Simulation summary

formula  symmetry  system  theory  result
triclinic SnGeSi2O8  P1  under uniaxial strain of +0.8% in the [001] direction  PBE  maximum distance from Sn to its first-shell neighbors 1.963 angstrom; mean ε_trans -0.183 %
orthorhombic SnHgSeTe  Pmm2  under uniaxial strain of -2% in the [001] direction  r2SCAN  maximum distance from Sn to its first-shell neighbors 3.306 angstrom; mean ε_trans 0.434 %
orthorhombic MgSn2CdS4  Cmmm  at 4 GPa  r2SCAN  maximum distance from Sn to its first-shell neighbors 2.745 angstrom; volume strain εV -5.301 %